Computed values

Crystal; Symmetry; Case; measured; Functional; Result
BiBaAsO6; P312; at 600 K; -; r²SCAN; "κ_L along a 2.7 W/m-K; κ_lat (b axis) 2.7 W/m-K; lattice thermal conductivity along the c axis 1.7 W/m-K"
CsVS2; C2/c; at 300 K; -; r2SCAN+rVV10; "κ_L along a 1.6 W/m-K; κ_lat (b axis) 0.76 W/m-K; lattice thermal conductivity along the c axis 5.0 W/m-K"
LaCaAsSe; R3m; at 600 K; -; r2SCAN+rVV10; "κ_L 3.2 W/m-K; lattice thermal conductivity without isotope scattering 3.2 W/m-K; κ_lat (grain size 100 nm) 2.5 W/m-K; thermal diffusivity α (lattice only) 2.2 mm²/s; C_V 1.46 MJ/(m³ K); heat-capacity-weighted anharmonic phonon linewidth as a percentage of frequency 1.9"
CrSiSe3; R-3; at 300 K; -; r2SCAN+rVV10; "κ_L along a 26 W/m-K; κ_lat (b axis) 26 W/m-K; lattice thermal conductivity along the c axis 2.2 W/m-K"
vanadium(III) nitride; I4_1md; at 300 K; VN (cubic, Fm-3m): thermal conductivity = 11.3 W/(m K); r²SCAN; "κ_L 130 W/m-K; lattice thermal conductivity without isotope scattering 130 W/m-K; κ_lat (grain size 100 nm) 61 W/m-K; thermal diffusivity α (lattice only) 40 mm²/s; C_V 3.22 MJ/(m³ K); heat-capacity-weighted anharmonic phonon linewidth as a percentage of frequency 0.17"
MnCa2As2; Ibam; at 600 K; -; r²SCAN; "κ_L along a 1.6 W/m-K; κ_lat (b axis) 1.2 W/m-K; lattice thermal conductivity along the c axis 2.1 W/m-K"
MgSrGe2O6; C2/c; at 300 K; -; r²SCAN; "κ_L 5.2 W/m-K; lattice thermal conductivity without isotope scattering 5.3 W/m-K; κ_lat (grain size 100 nm) 3.5 W/m-K; thermal diffusivity α (lattice only) 2.1 mm²/s; C_V 2.46 MJ/(m³ K); heat-capacity-weighted anharmonic phonon linewidth as a percentage of frequency 1.7"
Ag2Zn(CO3)2; R-3; at 300 K; -; r²SCAN; "κ_L 1.2 W/m-K; lattice thermal conductivity without isotope scattering 1.2 W/m-K; κ_lat (grain size 100 nm) 1.1 W/m-K; thermal diffusivity α (lattice only) 0.48 mm²/s; C_V 2.55 MJ/(m³ K); heat-capacity-weighted anharmonic phonon linewidth as a percentage of frequency 7.7"
CaMg2VF8; Cmmm; at 300 K; -; r2SCAN+U; "κ_L along a 9.2 W/m-K; κ_lat (b axis) 7.5 W/m-K; lattice thermal conductivity along the c axis 12 W/m-K"
W2ScAgO8; C2/c; at 300 K; -; r²SCAN; "κ_L 3.5 W/m-K; lattice thermal conductivity without isotope scattering 3.5 W/m-K; κ_lat (grain size 100 nm) 2.8 W/m-K; thermal diffusivity α (lattice only) 1.4 mm²/s; C_V 2.54 MJ/(m³ K); heat-capacity-weighted anharmonic phonon linewidth as a percentage of frequency 2.2"
PtGe2Te2S2; C2/m; at 600 K; -; r2SCAN+rVV10; "κ_L 5.1 W/m-K; lattice thermal conductivity without isotope scattering 5.2 W/m-K; κ_lat (grain size 100 nm) 3.3 W/m-K; thermal diffusivity α (lattice only) 3.0 mm²/s; C_V 1.72 MJ/(m³ K); heat-capacity-weighted anharmonic phonon linewidth as a percentage of frequency 1.7"
Bi2HoO4I; P4/mmm; at 300 K; -; r²SCAN; "κ_L 5.6 W/m-K; lattice thermal conductivity without isotope scattering 5.6 W/m-K; κ_lat (grain size 100 nm) 4.2 W/m-K; thermal diffusivity α (lattice only) 2.9 mm²/s; C_V 1.95 MJ/(m³ K); heat-capacity-weighted anharmonic phonon linewidth as a percentage of frequency 3.1"
PdP2O6; Pmna; at 600 K; -; r²SCAN; "κ_L along a 5.0 W/m-K; κ_lat (b axis) 9.1 W/m-K; lattice thermal conductivity along the c axis 6.0 W/m-K"
K3B6O10Br; R3m; at 600 K; -; r²SCAN; "κ_L 1.5 W/m-K; lattice thermal conductivity without isotope scattering 1.5 W/m-K; κ_lat (grain size 100 nm) 1.4 W/m-K; thermal diffusivity α (lattice only) 0.59 mm²/s; C_V 2.59 MJ/(m³ K); heat-capacity-weighted anharmonic phonon linewidth as a percentage of frequency 5.3"
WTaCaO6; P4_2nm; at 600 K; -; r2SCAN+U; "κ_L 3.4 W/m-K; lattice thermal conductivity without isotope scattering 3.4 W/m-K; κ_lat (grain size 100 nm) 2.8 W/m-K; thermal diffusivity α (lattice only) 1.1 mm²/s; C_V 3.07 MJ/(m³ K); heat-capacity-weighted anharmonic phonon linewidth as a percentage of frequency 5.8"
RuGaO4; P2_1/c; at 600 K; -; r²SCAN; "κ_L 7.8 W/m-K; lattice thermal conductivity without isotope scattering 7.8 W/m-K; κ_lat (grain size 100 nm) 5.9 W/m-K; thermal diffusivity α (lattice only) 2.1 mm²/s; C_V 3.68 MJ/(m³ K); heat-capacity-weighted anharmonic phonon linewidth as a percentage of frequency 3.7"
ZnMnSi2O6; C2/c; at 600 K; -; r2SCAN+U; "κ_L along a 2.2 W/m-K; κ_lat (b axis) 2.1 W/m-K; lattice thermal conductivity along the c axis 4.3 W/m-K"
LaCsS2; R-3m; at 300 K; -; r2SCAN+rVV10; "κ_L along a 3.5 W/m-K; κ_lat (b axis) 3.5 W/m-K; lattice thermal conductivity along the c axis 2.5 W/m-K"
CaTm2S4; Pnma; at 600 K; -; r²SCAN; "κ_L 1.8 W/m-K; lattice thermal conductivity without isotope scattering 1.8 W/m-K; κ_lat (grain size 100 nm) 1.4 W/m-K; thermal diffusivity α (lattice only) 1.0 mm²/s; C_V 1.77 MJ/(m³ K); heat-capacity-weighted anharmonic phonon linewidth as a percentage of frequency 3.9"
Ca2Zn2P3; C2/m; at 600 K; -; r²SCAN; "κ_L 1.6 W/m-K; lattice thermal conductivity without isotope scattering 1.6 W/m-K; κ_lat (grain size 100 nm) 1.4 W/m-K; thermal diffusivity α (lattice only) 0.79 mm²/s; C_V 2.04 MJ/(m³ K); heat-capacity-weighted anharmonic phonon linewidth as a percentage of frequency 4.7"
nickel cyanamide; P6_3/mmc; at 300 K; -; r²SCAN; "κ_L 17 W/m-K; lattice thermal conductivity without isotope scattering 17 W/m-K; κ_lat (grain size 100 nm) 11 W/m-K; thermal diffusivity α (lattice only) 6.1 mm²/s; C_V 2.79 MJ/(m³ K); heat-capacity-weighted anharmonic phonon linewidth as a percentage of frequency 1.7"
Ir2CaP2; P3_221; at 600 K; -; r²SCAN; "κ_L 2.4 W/m-K; lattice thermal conductivity without isotope scattering 2.4 W/m-K; κ_lat (grain size 100 nm) 1.8 W/m-K; thermal diffusivity α (lattice only) 1.1 mm²/s; C_V 2.24 MJ/(m³ K); heat-capacity-weighted anharmonic phonon linewidth as a percentage of frequency 2.3"
VOF3; Pc; at 300 K; -; r2SCAN+rVV10; "κ_L along a 1.1 W/m-K; κ_lat (b axis) 1.6 W/m-K; lattice thermal conductivity along the c axis 2.2 W/m-K"
Al2InN3; Cmc2_1; at 600 K; -; r²SCAN; "κ_L along a 23 W/m-K; κ_lat (b axis) 24 W/m-K; lattice thermal conductivity along the c axis 25 W/m-K"
WCu6SiS8; P6_3mc; at 600 K; -; r²SCAN; "κ_L along a 2.6 W/m-K; κ_lat (b axis) 2.6 W/m-K; lattice thermal conductivity along the c axis 2.3 W/m-K"
PdGeF6; R-3; at 600 K; -; r²SCAN; "κ_L 3.5 W/m-K; lattice thermal conductivity without isotope scattering 3.5 W/m-K; κ_lat (grain size 100 nm) 2.7 W/m-K; thermal diffusivity α (lattice only) 1.1 mm²/s; C_V 3.13 MJ/(m³ K); heat-capacity-weighted anharmonic phonon linewidth as a percentage of frequency 5.6"
CdI2-type vanadous chloride; P-3m1; at 600 K; -; r2SCAN+U+rVV10; "κ_L along a 8.0 W/m-K; κ_lat (b axis) 8.0 W/m-K; lattice thermal conductivity along the c axis 0.78 W/m-K"
barysilite MnPb8Si6O21; -; at 300 K; -; r2SCAN+U; "κ_L 0.72 W/m-K; lattice thermal conductivity without isotope scattering 0.72 W/m-K; κ_lat (grain size 100 nm) 0.69 W/m-K; thermal diffusivity α (lattice only) 0.35 mm²/s; C_V 2.04 MJ/(m³ K); heat-capacity-weighted anharmonic phonon linewidth as a percentage of frequency 6.8"
BaCaGe; Pnma; at 300 K; -; r²SCAN; "κ_L 1.3 W/m-K; lattice thermal conductivity without isotope scattering 1.4 W/m-K; κ_lat (grain size 100 nm) 0.95 W/m-K; thermal diffusivity α (lattice only) 1.1 mm²/s; C_V 1.21 MJ/(m³ K); heat-capacity-weighted anharmonic phonon linewidth as a percentage of frequency 2.3"
NdAl3(BO3)4; C2/c; at 300 K; -; r²SCAN; "κ_L along a 8.2 W/m-K; κ_lat (b axis) 9.3 W/m-K; lattice thermal conductivity along the c axis 5.5 W/m-K"
CuK2P; Cmcm; at 300 K; -; r2SCAN+rVV10; "κ_L along a 2.0 W/m-K; κ_lat (b axis) 1.8 W/m-K; lattice thermal conductivity along the c axis 2.3 W/m-K"
VZnO3F; P2_1/m; at 300 K; -; r²SCAN; "κ_L 2.4 W/m-K; lattice thermal conductivity without isotope scattering 2.4 W/m-K; κ_lat (grain size 100 nm) 2.2 W/m-K; thermal diffusivity α (lattice only) 0.81 mm²/s; C_V 2.92 MJ/(m³ K); heat-capacity-weighted anharmonic phonon linewidth as a percentage of frequency 7.9"